InGa$_{3}$O$_{6}$ (No. 8) by r2SCAN+rVV10 → net moment 0.00 μB/formula unit